| Formula | Space group | Theory | Result |
|---|---|---|---|
| NaO2 | Pnnm | r2SCAN | volume of the conventional unit cell 78.96 Å³; number of formula units Z 2 |
| MnB13C | Ima2 | r2SCAN | cell volume V 448.8 Å³; number of formula units Z 4 |
| cubic CdSe | F-43m | r²SCAN-L | conventional cell volume (Z = 4) 234.3 Å³ |
| Ca2OsH6 | Fm-3m | MACE-MPA-0 (machine-learned potential) | volume of the unit cell 383.1 Å³; number of formula units Z 4 |